Calculated properties

We ran r²SCAN on NaTiF₅ [#15] and found that its computed minimum direct energy gap is 4.67 eV.
When sulvanite-type Cu3NbTe4 [P-43m] is calculated with GGA-PBE, the crystal density is 6.09 g/cm^3, the E_compound − E_competing phases is -86 meV per atom and the E_coh is 3.69 eV atom⁻¹.
We ran GGA-PBE on CsCl [P63/mmc] and found that its formation enthalpy is -1.98 eV atom⁻¹. Experimentally, CsCl (α, cubic) has a formation enthalpy of -443 kJ/mol.
When Cs₂SrO₂ [#72] is calculated with r²SCAN, the magnetization M is 0.00 μB/atom.